First-principles data

r2SCAN+SOC gives a neutral native Ag interstitial in PtNiAgAl₃ (#156) (pure-element reservoirs, 24-atom supercell) (remark: doubtful: it includes the strain energy of another functional's geometry) a formation energy of 1.70 eV.
r2SCAN+SOC gives a neutral interstitial N atom in TaW (#2) (32-atom host supercell, W-rich regime) (remark: doubtful: it includes the strain energy of another functional's geometry) a formation energy of -2.10 eV.
r²SCAN predicts that a neutral Ni vacancy in Cu3Au-type Ni₃Pt (Ni-rich regime) has a formation energy of 1.27 eV.
rSCAN gives a neutral Au vacancy in La2AuSb4 (P-4m2) (28-atom cell, from the pure elements) (remark: doubtful: it includes the strain energy of another functional's geometry) a formation energy of 1.11 eV.
LDA predicts that a neutral Mo vacancy (site 5 of 8) in Mo₈P₅ (#6) (26-atom host supercell, Mo-rich regime) (remark: doubtful: it includes the strain energy of another functional's geometry) has a formation energy of 1.76 eV.
r²SCAN gives a neutral Cd vacancy in CdAs (#61) (Cd-rich regime) a formation energy of 1.31 eV.
TPSS predicts that a neutral Pt vacancy (4-fold site) in RbPt₂Se₃ (#166) (pure-element reservoirs, 24-atom supercell) (remark: doubtful: it includes the strain energy of another functional's geometry) has a formation energy of 1.45 eV.
HSE gives a neutral W antisite on the Al site in W₂Mo₃AlN₆ (#156) (pure-element reservoirs, 48-atom supercell) (remark: doubtful: it includes the strain energy of another functional's geometry) a formation energy of 2.36 eV.
r2SCAN-L predicts that a neutral Te vacancy (site 1 of 4) in CdZn5Te6 (R3) (24-atom cell, from the pure elements) (remark: doubtful: it includes the strain energy of another functional's geometry) has a formation energy of 2.70 eV.
GGA-PBEsol predicts that a neutral W vacancy (next to 4 Mo and 4 W) in W3Mo (Fm-3m) (32-atom cell, Mo-rich) (remark: doubtful) has a formation energy of 3.19 eV.
r²SCAN gives a neutral Br vacancy (4-fold site) in Rb2NaScBr6 (I4/m) (30-atom cell, from the pure elements) a formation energy of 3.90 eV.
SG4 predicts that a neutral Hf vacancy (next to 8 Cu) in Hf₃RuCu₂ (#123) (pure-element reservoirs, 24-atom supercell) (remark: doubtful: it includes the strain energy of another functional's geometry) has a formation energy of 2.68 eV.
GGA-PBEsol predicts that a neutral Au vacancy in V₂NiAu (#123) (pure-element reservoirs, 32-atom supercell) has a formation energy of 2.73 eV.
HSE predicts that a neutral Mn antisite on the Ga site in Mn₄ZnGaC₂ (#187) (pure-element reservoirs, 32-atom supercell) (remark: doubtful: it includes the strain energy of another functional's geometry) has a formation energy of 0.56 eV.
LDA gives a neutral As antisite on the Sb site (site 2 of 3) in In₇GaAs₅Sb₃ (#6) (pure-element reservoirs, 32-atom supercell) (remark: doubtful: it includes the strain energy of another functional's geometry) a formation energy of -0.10 eV.
r²SCAN gives a neutral Fe vacancy in FeCo₄Ga₃ (#123) (Fe-rich regime) (remark: ends as Co on Fe's site beside a vacancy of Co) a formation energy of 1.73 eV.